Simulation summary

BiPd5Mg4 (P4/mmm, No. 123) by r2SCAN => unscreened plasma energy of free electrons 5.75 eV, least unscreened plasma energy over polarisations 4.74 eV, lowest plasmon 13.87 eV, plasmonic quality −ε1/ε2 at 633 nm 0.83, sunlight absorbed by an opaque piece 30 %, daylight through a 10 nm film 34 %
NiCa2Si2 (C2/m, No. 12) by r2SCAN => unscreened plasma energy of free electrons 3.59 eV, least unscreened plasma energy over polarisations 2.34 eV, lowest plasmon 14.25 eV, sunlight absorbed by an opaque piece 50 %, daylight through a 10 nm film 31 %, width of hyperbolic range 0.00 eV
In2ZnAu7Sb2 (I4/mmm, No. 139) by r2SCAN => unscreened plasma energy of free electrons 5.95 eV, least unscreened plasma energy over polarisations 3.19 eV, lowest plasmon 9.64 eV, plasmonic quality −ε1/ε2 at 633 nm 1.2, sunlight absorbed by an opaque piece 21 %, daylight through a 10 nm film 26 %
Pt4PdLa2Ge3 (P-4m2, No. 115) by r2SCAN => unscreened plasma energy of free electrons 4.18 eV, least unscreened plasma energy over polarisations 2.67 eV, lowest plasmon 13.44 eV, plasmonic quality −ε1/ε2 at 633 nm 0.06, sunlight absorbed by an opaque piece 44 %, daylight through a 10 nm film 31 %
Cr4NbTi (F-43m, No. 216) by r2SCAN => unscreened plasma energy of free electrons 4.50 eV, lowest plasmon 10.34 eV, plasmonic quality −ε1/ε2 at 633 nm 0.01, sunlight absorbed by an opaque piece 37 %, daylight through a 10 nm film 9 %, mean interband ε2 from 800 to 2500 nm 33
Zn5AgPd2 (I4/mmm, No. 139) by r2SCAN => unscreened plasma energy of free electrons 8.24 eV, least unscreened plasma energy over polarisations 8.17 eV, lowest plasmon 11.68 eV, plasmonic quality −ε1/ε2 at 633 nm 2.5, sunlight absorbed by an opaque piece 20 %, daylight through a 10 nm film 46 %
Al2Zn3Ag2 (C2/m, No. 12) by r2SCAN => unscreened plasma energy of free electrons 7.74 eV, least unscreened plasma energy over polarisations 5.30 eV, lowest plasmon 11.96 eV, plasmonic quality −ε1/ε2 at 633 nm 1.2, sunlight absorbed by an opaque piece 19 %, daylight through a 10 nm film 18 %
Zr2CP (P63/mmc, No. 194) by r2SCAN => unscreened plasma energy of free electrons 4.24 eV, least unscreened plasma energy over polarisations 2.06 eV, lowest plasmon 19.02 eV, sunlight absorbed by an opaque piece 52 %, daylight through a 10 nm film 29 %, width of hyperbolic range 0.51 eV
CaLa2P2 (P4/mbm) by r2SCAN+rVV10 => unscreened plasma energy of free electrons 1.79 eV, lowest plasmon 14.01 eV, sunlight absorbed by an opaque piece 62 %, daylight through a 10 nm film 45 %, width of hyperbolic range 0.00 eV, mean interband ε2 from 800 to 2500 nm 13
CuNbGe2 (P4/nmm, No. 129) by r2SCAN => unscreened plasma energy of free electrons 1.93 eV, least unscreened plasma energy over polarisations 1.83 eV, lowest plasmon 18.87 eV, sunlight absorbed by an opaque piece 46 %, daylight through a 10 nm film 15 %, width of hyperbolic range 0.00 eV
Au2GeBi (R-3m) by r2SCAN => unscreened plasma energy of free electrons 8.31 eV, least unscreened plasma energy over polarisations 7.65 eV, lowest plasmon 9.95 eV, plasmonic quality −ε1/ε2 at 633 nm 0.99, sunlight absorbed by an opaque piece 18 %, daylight through a 10 nm film 14 %
Ta3Pt2N (P4132) by r2SCAN => unscreened plasma energy of free electrons 2.18 eV, lowest plasmon 18.30 eV, sunlight absorbed by an opaque piece 40 %, daylight through a 10 nm film 23 %, mean interband ε2 from 800 to 2500 nm 60